Calculated properties

Formula & Space group & Method & Remark & Result \\
\hline
Sn6Cu3La2 & I4mm, #107 & r2SCAN & - & volume of the unit cell (Z = 2) 527.8 Å³ \\
ordered Cs0.5Rb0.5Ag3Te1.5S0.5 & Cm, #8 & HSE06 & - & volume of the unit cell 910.1 Å³; number of atoms in the cell 24; volume per atom 37.92 Å³ \\
Ga4PBiSb2 & R3m, #160 & PET-MAD-S 1.6 (machine-learned potential) & - & volume of the unit cell (hexagonal axes) 658.6 Å³; number of atoms in the cell 24 \\
SnZrHf2O8 & I-42m, #121 & SevenNet-0 (machine-learned potential) & - & volume of the unit cell 279.0 Å³; number of atoms in the cell 24 \\
SbO & P-3m1 & LDA & - & volume of the unit cell (Z = 6) 203.6 Å³; volume per atom 16.97 Å³ \\
InGeTe2 & P21/c & r2SCAN+rVV10 & - & volume of the unit cell (Z = 8) 1077 Å³ \\
Pd2Nb5 & I4/mmm, #139 & r2SCAN+rVV10 & - & volume of the unit cell 237.9 Å³; number of formula units Z 2 \\
AlGaZnSeTe3 & P1, #1 & r2SCAN+SOC & - & volume of the unit cell (Z = 1) 205.2 Å³ \\
lithium aluminum diselenide (LiAlSe2) & Pna21, #33 & PBEsol & - & volume of the unit cell (16 atoms) 368.2 Å³ \\
potassium metasilicate (K2SiO3) & P21/c, #14 & RPBE & it relaxed far from the starting structure & volume of the unit cell (72 atoms) 1361 Å³ \\
Al3In5P8 & R3m, #160 & PET-MAD-S 1.6 (machine-learned potential) & - & volume of the unit cell (hexagonal axes) 1138 Å³; number of formula units Z 3 \\
RuWV2Ta2 & P4mm, #99 & rMS-RPBEl & - & volume of the unit cell 91.23 Å³; number of atoms in the cell 6; volume per atom 15.21 Å³ \\
sodium yttrium oxide (NaYO2) & R-3m, #166 & PBEsol & - & volume of the unit cell (hexagonal axes) 163.9 Å³; number of atoms in the cell 12; volume per atom 13.66 Å³ \\
tricarbon disulfide (C3S2) & Cmce, #64 & r2SCAN+D3(BJ) & - & volume of the unit cell 414.1 Å³; number of formula units Z 4 \\
MoMn2N3 & Cmcm, #63 & PBE & - & volume of the unit cell (24 atoms) 229.2 Å³ \\
CrPdSe3 & P3, #143 & r2SCAN+rVV10 & - & volume of the unit cell (Z = 4) 403.0 Å³; volume per atom 20.15 Å³ \\
Pd2LaCaSb2 & P-3m1, #164 & HSE06 & - & volume of the unit cell 149.8 Å³; number of atoms in the cell 6 \\
TiCu2O3 & Pmmn, #59 & r2SCAN+U+rVV10 & - & volume of the unit cell (Z = 2) 124.3 Å³ \\
SnHfTe4 & Cmc21, #36 & HSE06+D3 & - & volume of the unit cell (24 atoms) 695.8 Å³; volume per atom 28.99 Å³ \\
Mo3Nb & Immm, #71 & PBEsol & - & volume of the unit cell (8 atoms) 126.3 Å³ \\
CoFe2 & P-3m1, #164 & PET-OMat-S (machine-learned potential) & - & volume of the unit cell 34.47 Å³; number of atoms in the cell 3 \\
Sn15TiCa16O48 & P-1, #2 & r2SCANh & - & volume of the unit cell 975.2 Å³; number of atoms in the cell 80 \\
ordered ZnTe0.25Se0.5S0.25 & I-42m, #121 & r2SCAN+rVV10 & - & volume of the unit cell 366.4 Å³; number of atoms in the cell 16 \\
Rb2SiF2Cl4 & C2/m & SevenNet-0 (machine-learned potential) & - & volume of the unit cell 495.5 Å³; number of formula units Z 2; volume per atom 27.53 Å³ \\